Computed values

We ran r²SCAN+rVV10 on rhombohedral Au21Pt4Sb4Sc25Sn21 (space group R3m) and found that its Debye mean of the sound speeds is 2.69 km/s, its highest sound speed in any direction is 4.61 km/s, its lowest sound speed in any direction is 2.10 km/s, its acoustic impedance of a polycrystal is 40.0 MRayl and its least lattice thermal conductivity at 300 K by Cahill's model is 0.62 W/(m K).